DFT results

When pyrochlore Er2Pt2O7 (temperature: 300) is calculated with Boltzmann equation in r2SCAN, the mean lattice thermal conductivity in r2SCAN at 300 K is 17.08 W/(m K), the lattice thermal conductivity in its worst direction at 300 K by the Boltzmann equation in r2SCAN is 17.08 W/(m K), the ratio of the best direction's lattice thermal conductivity to the worst's at 300 K by the Boltzmann equation in r2SCAN is 1.00, the mean width of the phonons, as a share of their frequency, in r2SCAN at 300 K is 1.4 % and the share of the lattice thermal conductivity that is tunnelling between modes at 300 K by the Boltzmann equation in r2SCAN is 2.28 %. When KLiSi2 (I4_1/acd, #142) (temperature: 300) is calculated with Boltzmann equation in r2SCAN, the mean lattice thermal conductivity in r2SCAN at 300 K is 1.11 W/(m K), the lattice thermal conductivity in its worst direction at 300 K by the Boltzmann equation in r2SCAN is 0.86 W/(m K), the ratio of the best direction's lattice thermal conductivity to the worst's at 300 K by the Boltzmann equation in r2SCAN is 1.44, the mean width of the phonons, as a share of their frequency, at 300 K by the Boltzmann equation in r2SCAN is 2.80 % and the share of the lattice thermal conductivity that is tunnelling between modes at 300 K by the Boltzmann equation in r2SCAN is 17.00 %. When MgNiSc6O12 (R-3, #148) (temperature: 300) is calculated with Boltzmann equation in r2SCAN, the mean lattice thermal conductivity in r2SCAN at 300 K is 17.7 W/(m K), the lattice thermal conductivity in its worst direction at 300 K by the Boltzmann equation in r2SCAN is 17.46 W/(m K), the ratio of the best direction's lattice thermal conductivity to the worst's at 300 K by the Boltzmann equation in r2SCAN is 1.04, the mean width of the phonons, as a share of their frequency, at 300 K by the Boltzmann equation in r2SCAN is 0.89 % and the share of the lattice thermal conductivity that is tunnelling between modes at 300 K by the Boltzmann equation in r2SCAN is 3.57 %. We ran Boltzmann equation in r2SCAN on Cs3CuSiTe4 (P2_12_12_1, #19) (temperature: 300) and found that its mean lattice thermal conductivity in r2SCAN at 300 K is 0.24 W/(m K), its lattice thermal conductivity in its worst direction at 300 K by the Boltzmann equation in r2SCAN is 0.21 W/(m K), its ratio of the best direction's lattice thermal conductivity to the worst's at 300 K by the Boltzmann equation in r2SCAN is 1.27, its mean width of the phonons, as a share of their frequency, at 300 K by the Boltzmann equation in r2SCAN is 7.35 % and its share of the lattice thermal conductivity that is tunnelling between modes at 300 K by the Boltzmann equation in r2SCAN is 48.29 %.